Simulation summary

| formula | space group | system | theory | result |
|---|---|---|---|---|
| Pt4Cu5Ge | P-1 | - | r²SCAN | convex hull distance ΔE_hull 6 meV/atom; cohesive energy (E_coh) 4.85 eV per atom; density of states at the Fermi energy 0.28 per eV per atom; γ_band 6.7 mJ/(mol K²); density ρ 14.56 g cm⁻³; formation enthalpy with spin-orbit coupling -0.219 eV per atom |
| In2AlAsSe3 | Cm | - | a learned potential, harmonic, on a structure that the potential relaxed and DFT didn't | upper-to-lower edge frequency ratio of the lowest phonon band gap (machine-learning potential, 1 if no gap) 1.07; E_ZP (ML potential) 31.4 meV/atom; vibrational entropy at 298 K from a machine-learning potential 254.1 J/(mol K) |
| Co2Si (dicobalt silicide) | Fm-3m | +1% biaxial strain in the (001) plane | PBEsol+DMFT | linear specific heat coefficient γ 17.979 mJ/(mol K²) |
| FeSnIrO6 | P-31c | - | r2SCAN+U | convex hull distance ΔE_hull 151 meV/atom; density of states at the Fermi energy 0.25 per eV per atom; γ_band 5.31 mJ/(mol K²); density ρ 7.73 g cm⁻³; formation enthalpy with spin-orbit coupling -1.353 eV per atom |
| FeRh4In3 | P4/mmm | - | r²SCAN | convex hull distance ΔE_hull 7 meV/atom; cohesive energy (E_coh) 4.64 eV per atom; density of states at the Fermi energy 0.32 per eV per atom; γ_band 6.00 mJ/(mol K²); density ρ 10.74 g cm⁻³ |
| CoV2S6 | C2/m | - | PBEsol+DMFT | linear specific heat coefficient γ 20.727 mJ/(mol K²) |
| YAgGa | C2/m | - | r2SCAN, harmonic | first phonon band gap edge ratio from r2SCAN (upper/lower, 1 when there is no gap) 1.08; r2SCAN zero-point vibrational energy 22.8 meV/atom; DFT (r2SCAN) vibrational entropy at T = 298 K 120.9 J/(mol K) |
| CaPb3 | Pm-3m | - | PBEsol, harmonic, at constant volume | vibrational heat capacity at 298 K from PBEsol harmonic phonon calculations 98.4 J/(mol K) |
| Nb11RuSi24 | C222 | element: Ru | r2SCAN, harmonic, at constant volume | harmonic heat capacity C_V at 298 K (r2SCAN) 774 J/(mol K) |
| SmRuSi | P4/nmm | - | r²SCAN | convex hull distance ΔE_hull 0.0 meV/atom; density of states at the Fermi energy 0.72 per eV per atom; γ_band 5.10 mJ/(mol K²); density ρ 7.75 g cm⁻³ |
| Zn4Ga2Al3 | P3m1 | - | r²SCAN | convex hull distance ΔE_hull 102 meV/atom; cohesive energy (E_coh) 2.38 eV per atom; density of states at the Fermi energy 0.36 per eV per atom; γ_band 7.56 mJ/(mol K²); density ρ 5.59 g cm⁻³ |
| Sc4Ru3Ir | Im-3m | - | r²SCAN | coefficient of linear expansion at 300 K averaged over the three principal axes 8.406 ppm/°C; Gruneisen gamma at 300 K 1.678; constant-pressure heat capacity (Cp) at 300 K 191.84 J/(mol K); third-law entropy at 298.15 K 248.88 J/(mol K) |
| Ni3ZnSi2 | P6/mmm | element: Zn | r2SCAN, harmonic, at constant volume | harmonic heat capacity C_V at 298 K (r2SCAN) 133.2 J/(mol K) |
| TiAu4 | I4/m | - | PBEsol+DMFT | linear specific heat coefficient γ 8.245 mJ/(mol K²) |
| Sc2Pt3Si5 | Cmc21 | - | r²SCAN | convex hull distance ΔE_hull 46 meV/atom; cohesive energy (E_coh) 5.71 eV per atom; density of states at the Fermi energy 0.16 per eV per atom; γ_band 3.8 mJ/(mol K²); density ρ 8.59 g cm⁻³; formation enthalpy with spin-orbit coupling -0.860 eV per atom |
| Lu2MnNi3Ge4 | C222 | - | PBEsol+DMFT | linear specific heat coefficient γ 18.67 mJ/(mol K²) |